Computed values

compound & symmetry & method & remark & mixing enthalpy with respect to I4/mmm Cu$_{8}$Ge and I4/mmm Ag$_{8}$Ge [meV atom⁻¹] \\
\hline
Cu4Ag4Ge & I4/mmm & optB88-vdW & doubtful: it includes the strain energy of another functional's geometry & 86.03 \\